SG4 run on W₄Nb₅ [#164] finished: unit cell volume (9 atoms) = 149.3 Å³
PBE run on Pd₃Hg [#221] finished: unit cell volume = 66.90 Å³, number of atoms in the cell = 4
LDA run on MgTe [Cmc21] finished: unit-cell volume = 263.4 Å³, number of formula units Z = 4
MS2 run on α-quartz-type GaAsO₄ finished: unit cell volume = 247.9 Å³, number of formula units Z = 3, volume per atom = 13.77 Å³
HSE12s run on anti-CdI2-type Ti₂O finished: cell volume (Z = 1) = 35.40 Å³
SevenNet-0 (machine-learned potential) run on Pb4Ti2ZrSnO12 [Fmm2] finished: volume of the unit cell = 1121 Å³, number of formula units Z = 4, volume per atom = 14.02 Å³
PET-MAD-S 1.6 (machine-learned potential) run on Ag2Zn3 [R-3m] finished: volume of the unit cell (hexagonal axes, 15 atoms) = 228.9 Å³, volume per atom = 15.26 Å³
r²SCAN run on La₂ScCrS₆ [#14] finished: conventional cell volume = 433.0 Å³, number of atoms in the cell = 20
HSE06 run on TiTa₃Si₂ [#42] finished: cell volume V (Z = 4) = 379.0 Å³, volume per atom = 15.79 Å³
r²SCAN+U run on TiV₂O₆ [#12] finished: conventional cell volume (Z = 8) = 837.4 Å³
PBEsol run on Mg₂Pt₄B [#65] finished: volume of the conventional unit cell (14 atoms) = 206.7 Å³, volume per atom = 14.76 Å³
SevenNet-0 (machine-learned potential) run on hexagonal WC [#187] finished: conventional cell volume = 21.15 Å³, number of formula units Z = 1